Calculated properties

r2SCAN run on orthorhombic NiPd₆Ag₂ (space group Fmmm, No. 69) finished: total magnetic moment = 1.97 μB/formula unit
r2SCAN run on hexagonal NbMnAs (space group P6̄2m, No. 189) (remark: the magnetic order is undecided) finished: magnetic moment = 0.92 μB/formula unit
r2SCAN run on orthorhombic MnGaNO (space group Pca2₁, No. 29) (remark: not the ground state) finished: magnetic moment = 5.0 μB per formula unit
HSE06 run on cubic CrPdNi₄ (space group F4̄3m, No. 216) (remark: not the ground state) finished: net magnetic moment = 7.23 μB/formula unit
r2SCAN run on orthorhombic Y₃AsS₂ (space group Immm, No. 71) finished: magnetic moment = 0.00 μB per formula unit
r²SCAN+rVV10 run on orthorhombic Cu₃VTe₂Se₂ (space group Cmm2, No. 35) finished: total magnetic moment per formula unit = 0.00 μB
r²SCANh run on monoclinic Pb₁₆ZrTi₇O₃₂ (space group Cm, No. 8) finished: net moment = 0.00 μB/formula unit
PBE run on NbOsAs (space group Pnma) finished: magnetic moment = 0.00 μB per formula unit
r²SCAN+rVV10 run on monoclinic In₄Sn (space group P2₁/m, No. 11) finished: net magnetic moment = 0.00 μB per formula unit
r2SCAN run on Hf2Ir2CoNiGa2 (space group P-4m2) (remark: another spin order may be lower) finished: magnetic moment per formula unit = 1.44 μB
r2SCAN run on monoclinic LuCu₅S₄ (space group P2/m, No. 10) finished: magnetic moment per formula unit = 0.00 μB
PBE+U run on double perovskite CrMn₂SbO₆ finished: total magnetic moment = 0.00 μB per formula unit